amorphous 66.7Al2O3–25MgO–8.3SiO2 (mol%) by r2SCAN+rVV10 (remark: a learned potential made the glass) -> vibrational entropy at 300 K 1.62 k_B per atom, zero-point energy (ZPE) 90.0 meV atom⁻¹
amorphous 68.2ZnO–13.6In2O3–18.2WO3 (mol%) by r2SCAN+rVV10 (remark: a learned potential made the glass) -> vibrational entropy at 300 K 2.74 k_B per atom, zero-point energy (ZPE) 62.4 meV atom⁻¹